{"compound": "Ca5Sn2As6", "space_group": "Pbam", "system": "As on Sn's site, in the growth that favours it most", "method": "r2SCAN+rVV10 with HSE06 band edges", "formation energy at the VBM for charge state +1 [eV]": 0.59, "formation energy at the VBM for charge state 0 [eV]": 0.87, "formation energy at the VBM for charge state -1 [eV]": 1.37}
{"compound": "Bi4Ti3O12", "space_group": "Pc", "system": "Pb on Bi's site, site 2a at 0.45 0.25 0.74, in the growth that favours it most", "method": "r2SCAN with HSE06 band edges", "formation energy at the VBM for charge state +1 [eV]": -0.18, "formation energy at the VBM for charge state 0 [eV]": 1.12, "formation energy at the VBM for charge state -1 [eV]": 1.98}
{"compound": "UO2Cl2", "space_group": "Pnma", "system": "Cl on O's site, site 4c at 0.3 0.25 0.94, in equilibrium with the phases into which the crystal would decompose", "method": "r2SCAN with HSE06 band edges", "formation energy at the VBM for charge state +1 [eV]": -0.91, "formation energy at the VBM for charge state 0 [eV]": 0.53, "formation energy at the VBM for charge state -1 [eV]": 3.77}
{"compound": "BaAgAs", "space_group": "No. 194", "system": "substitutional lanthanum impurity at the barium site (LaBa), in the growth that favours it most", "method": "r2SCAN+rVV10 with HSE06 band edges", "formation energy at the VBM for charge state +1 [eV]": 0.59, "formation energy at the VBM for charge state 0 [eV]": 1.28}
{"compound": "Sr2MgBiSb", "space_group": "No. 36", "system": "substitutional lithium impurity at the strontium site (LiSr), site 4a at 0 0.03 0, in the growth that favours it most", "method": "r2SCAN+rVV10 with HSE06 band edges", "formation energy at the VBM for charge state 0 [eV]": 1.31, "formation energy at the VBM for charge state -1 [eV]": 1.33}
{"compound": "thorium nitride fluoride (ThNF)", "space_group": "No. 166", "system": "nitrogen-site vacancy (VN), in the growth that favours it most", "method": "r2SCAN with HSE06 band edges", "formation energy at the VBM for charge state +3 [eV]": -4.23, "formation energy at the VBM for charge state +2 [eV]": -3.33, "formation energy at the VBM for charge state +1 [eV]": -1.53}
{"compound": "Sn2TeSe6", "space_group": "C2/m", "system": "Se vacancy, site 4i at 0.17 0 0.09, in the growth that favours it most", "method": "r2SCAN+rVV10 with HSE06 band edges", "remark": "further charges may be stable", "formation energy at the VBM for charge state +2 [eV]": 0.92, "formation energy at the VBM for charge state +1 [eV]": 1.29, "formation energy at the VBM for charge state 0 [eV]": 1.49}
{"compound": "TiGe2O6", "space_group": "No. 15", "system": "substitutional vanadium impurity at the titanium site, in the growth that favours it most", "method": "r2SCAN with HSE06 band edges", "remark": "further charges may be stable", "formation energy at the VBM for charge state +1 [eV]": -2.22, "formation energy at the VBM for charge state -1 [eV]": 4.12, "formation energy at the VBM for charge state -2 [eV]": 9.59}
{"compound": "Li4GeO4", "space_group": "Cmcm", "system": "Cl on O's site, site 8f at 0 0.2 0.51, in the growth that favours it most", "method": "r2SCAN with HSE06 band edges", "formation energy at the VBM for charge state -1 [eV]": 7.67}
{"compound": "RbAuSe", "space_group": "No. 63", "system": "selenium-site vacancy (VSe), in the growth that favours it most", "method": "r2SCAN+rVV10 with HSE06 band edges", "formation energy at the VBM for charge state +1 [eV]": 2.02, "formation energy at the VBM for charge state 0 [eV]": 1.60, "formation energy at the VBM for charge state -1 [eV]": 4.28, "formation energy at the VBM for charge state -2 [eV]": 6.64}
{"compound": "CaAlO(BO3)", "space_group": "Ccc2", "system": "Al on Ca's site, in the growth that favours it most", "method": "r2SCAN with HSE06 band edges", "formation energy at the VBM for charge state +1 [eV]": -2.32, "formation energy at the VBM for charge state -1 [eV]": 9.50}
{"compound": "3R-molybdenum sulfide selenide", "space_group": "No. 160", "system": "substitutional rhenium impurity at the molybdenum site (ReMo), in the growth that favours it most", "method": "r2SCAN+rVV10 with HSE06 band edges", "formation energy at the VBM for charge state +1 [eV]": 0.01, "formation energy at the VBM for charge state 0 [eV]": 1.20}
{"compound": "zinc blende gallium arsenide", "space_group": "No. 216", "system": "interstitial chlorine atom (Cl_i), in the growth that favours it most", "method": "r2SCAN with HSE06 band edges", "formation energy at the VBM for charge state +1 [eV]": 2.69, "formation energy at the VBM for charge state -1 [eV]": 4.58}
{"compound": "Li2TaNbO6", "space_group": "No. 146", "system": "lithium on the tantalum site (LiTa), in the growth that favours it most", "method": "r2SCAN with HSE06 band edges", "remark": "further charges may be stable", "formation energy at the VBM for charge state +1 [eV]": 3.40, "formation energy at the VBM for charge state 0 [eV]": 5.14, "formation energy at the VBM for charge state -1 [eV]": 7.28, "formation energy at the VBM for charge state -2 [eV]": 9.96, "formation energy at the VBM for charge state -4 [eV]": 13.11}
{"compound": "Ca2Bi2Se5", "space_group": "No. 164", "system": "substitutional erbium impurity at the calcium site (ErCa), in the growth that favours it most", "method": "r2SCAN+rVV10 with HSE06 band edges", "formation energy at the VBM for charge state +1 [eV]": -0.79, "formation energy at the VBM for charge state 0 [eV]": 0.65}
{"compound": "BaAgSb", "space_group": "P63/mmc", "system": "La on Ba's site, in the growth that favours it most", "method": "r2SCAN+rVV10 with HSE06 band edges", "formation energy at the VBM for charge state +1 [eV]": 0.47, "formation energy at the VBM for charge state -1 [eV]": 1.53}
{"compound": "Al2SiTe", "space_group": "No. 122", "system": "silicon-site vacancy (VSi), in the growth that favours it most", "method": "r2SCAN+rVV10 with HSE06 band edges", "remark": "further charges may be stable", "formation energy at the VBM for charge state -4 [eV]": 8.68}
{"compound": "tetragonal platinum(II) sulfide", "system": "substitutional nitrogen impurity at the sulfur site (NS), in the growth that favours it most", "method": "r2SCAN with HSE06 band edges", "formation energy at the VBM for charge state +1 [eV]": 3.29, "formation energy at the VBM for charge state 0 [eV]": 3.43, "formation energy at the VBM for charge state -1 [eV]": 4.01}
{"compound": "SrAl2GeO6", "space_group": "C2/c", "system": "interstitial H, in the growth that favours it most", "method": "r2SCAN with HSE06 band edges", "formation energy at the VBM for charge state +1 [eV]": -2.63, "formation energy at the VBM for charge state -1 [eV]": 5.67}
{"compound": "Bi2MgSe4", "space_group": "No. 166", "system": "substitutional fluorine impurity at the selenium site (FSe), site 6c at 0 0 0.3, in the growth that favours it most", "method": "r2SCAN+rVV10 with HSE06 band edges", "remark": "further charges may be stable", "formation energy at the VBM for charge state +1 [eV]": 0.97, "formation energy at the VBM for charge state -1 [eV]": 2.73, "formation energy at the VBM for charge state -2 [eV]": 4.38, "formation energy at the VBM for charge state -3 [eV]": 5.28}
{"compound": "Ca3AsCl3", "space_group": "No. 221", "system": "chlorine-site vacancy (VCl), in the growth that favours it most", "method": "r2SCAN+rVV10 with HSE06 band edges", "formation energy at the VBM for charge state +1 [eV]": -0.80, "formation energy at the VBM for charge state 0 [eV]": 0.77, "formation energy at the VBM for charge state -1 [eV]": 3.54}
{"compound": "Ti2Pd2AlSb", "space_group": "No. 122", "system": "substitutional tellurium impurity at the antimony site (TeSb), in the growth that favours it most", "method": "r2SCAN with HSE06 band edges", "remark": "further charges may be stable", "formation energy at the VBM for charge state +1 [eV]": 0.21, "formation energy at the VBM for charge state 0 [eV]": 1.06}
{"compound": "lanthanum oxyselenide (La2O2Se)", "space_group": "No. 164", "system": "substitutional vanadium impurity at the lanthanum site, in the growth that favours it most", "method": "r2SCAN with HSE06 band edges", "formation energy at the VBM for charge state 0 [eV]": 1.75, "formation energy at the VBM for charge state -1 [eV]": 3.95, "formation energy at the VBM for charge state -2 [eV]": 6.96}
{"compound": "Mg2Ge3O8", "space_group": "C2/m", "system": "interstitial Mg, in the growth that favours it most", "method": "r2SCAN with HSE06 band edges", "remark": "further charges may be stable", "formation energy at the VBM for charge state +2 [eV]": -3.77}